Simulation summary

ScTaC2 in R-3m, (10-14) surface plane, slab: large by the study of adsorption in BEEF-vdW (on RPBE's structures) -> spread of the adsorption energy of H over BEEF-vdW's ensemble 0.10 eV